First-principles data

At the DFT (r2SCAN) level, BiCuOTe (bismuth copper oxytelluride) (P4/nmm, #129) shows a total magnetic moment of 0.00 μB/formula unit.
According to r2SCAN+U, CsCeCr2O8 (C2/m, #12) has a total magnetic moment of 1.00 μB/formula unit.
According to HSE06+D3, HgIn2S4 (mercury indium sulfide) (R-3m, #166) has a total magnetic moment of 0.00 μB/formula unit.
At the DFT (r2SCAN) level, Cd2ZnBr6 (P-31m, #162) shows a total magnetic moment of 0.00 μB/formula unit.
According to r2SCAN+U, Cs2K2V3F10 (C2/m) has a total magnetic moment of 0.00 μB/formula unit.
According to DFT (r2SCAN), CaYAlSiO6 (Pc) has a total magnetic moment of 0.00 μB/formula unit.
At the DFT (r2SCAN) level, Nb2Mo3Ni7P11S2 (P3m1, #156) shows a total magnetic moment of 0.00 μB/formula unit.
According to DFT (r2SCAN), MnPd6Pt2 (C2/m, #12) has a total magnetic moment of 0.00 μB/formula unit.
According to DFT-PBEsol, Ti2GaO (P63/mmc) has a total magnetic moment of 0.00 μB/formula unit.
At the DFT (r2SCAN) level, KNa2CuGe3Si (Pmn21, #31) shows a total magnetic moment of 0.00 μB/formula unit.
According to DFT-PBE, LiSrBi (Pnma) has a total magnetic moment of 0.00 μB/formula unit.
At the WC level, Fe3Pt2Mn (P4/mmm, #123) (remark: another spin order may be lower) shows a total magnetic moment of 12.31 μB/formula unit.
At the DFT (r2SCAN) level, BOF (Amm2) shows a total magnetic moment of 0.00 μB/formula unit.
According to DFT (r2SCAN), NaCa2 (I4/mmm, #139) has a total magnetic moment of 0.00 μB/formula unit.
At the DFT (r2SCAN) level, Mg6B2N (P-3m1, #164) shows a total magnetic moment of 0.00 μB/formula unit.
According to DFT (r2SCAN), VCuSi2 (Pmma, #51) has a total magnetic moment of 0.00 μB/formula unit.
According to DFT-PBEsol, TaRuPd4 (F-43m, #216) (remark: another spin order may be lower) has a total magnetic moment of 0.85 μB/formula unit.
According to DFT (r2SCAN), Cr3C2 (chrome carbide) (Fddd, #70) has a total magnetic moment of 0.00 μB/formula unit.
At the DFT (r2SCAN) level, Be2TeSe (I-42d, #122) shows a total magnetic moment of 0.00 μB/formula unit.
At the DFT (r2SCAN) level, Sc3Rh5In2 (R-3m) shows a total magnetic moment of 0.00 μB/formula unit.
According to PBE+U, MgMnTi2O6 (R3) has a total magnetic moment of 0.00 μB/formula unit.
At the DFT (r2SCAN) level, Fe4RuSi5 (P4/mmm, #123) shows a total magnetic moment of 0.00 μB/formula unit.
According to DFT (r2SCAN), YMgNi10 (Pmmm, #47) has a total magnetic moment of 4.62 μB/formula unit.
According to optB88-vdW, tulameenite (FePt2Cu) (remark: other calculations of this phase find no net moment) has a total magnetic moment of 3.46 μB/formula unit.
At the r2SCAN+rVV10 level, HfCo2Ag (P4/mmm) (remark: another spin order may be lower) shows a total magnetic moment of 0.89 μB/formula unit.
According to r2SCAN+rVV10, KTiBr5 (R32, #155) has a total magnetic moment of 0.00 μB/formula unit.
At the DFT (r2SCAN) level, NaPbF3 (R3c, #161) shows a total magnetic moment of 0.00 μB/formula unit.
According to DFT-PBEsol, Pb2HfRuO6 (I4mm, #107) (remark: another spin order may be lower) has a total magnetic moment of 2.00 μB/formula unit.
At the TM level, Fe5GaAl2 (P42/mmc, #131) (remark: another spin order may be lower) shows a total magnetic moment of 4.07 μB/formula unit.
According to DFT (r2SCAN), Na3Np2NbN6 (P-1, #2) has a total magnetic moment of 0.00 μB/formula unit.
At the DFT (r2SCAN) level, TiRe2Al (Fm-3m, #225) shows a total magnetic moment of 0.00 μB/formula unit.
According to DFT-PBE, V2AlB2 (P-6m2, #187) has a total magnetic moment of 0.00 μB/formula unit.